{"compound": "Ni2Pd", "space_group": "No. 227", "method": "r²SCAN", "calculated band gap Eg [eV]": 0.0}
{"compound": "NiRh4Al5", "space_group": "P4/m", "method": "PBEsol", "formation enthalpy [eV/atom]": -1.0}
{"compound": "BaGa4Ge3", "space_group": "No. 123", "method": "r²SCAN", "spectral position of the reflectivity minimum [nm]": 540, "minimum reflectance of the dip [%]": 61}
{"compound": "Fe4Rh", "space_group": "No. 12", "method": "r²SCAN", "reflectance at 450 nm [%]": 52, "reflectance at 550 nm [%]": 55, "reflectance at 633 nm [%]": 58, "reflectance at 650 nm [%]": 59}